AgBe3S4 [R3m] by r²SCAN+rVV10 → volume of the unit cell (hexagonal axes) 381.4 Å³, number of formula units Z 3
ZrNb5CN5 [P4mm] by MACE-MPA-0 (machine-learned potential) → cell volume 136.3 Å³, number of atoms in the cell 12, volume per atom 11.36 Å³